formula, space group, system, functional, bulk modulus [GPa]
Mg3Ag3Zn8, Pm-3m, nonmagnetic calculation, r2SCAN meta-GGA, 58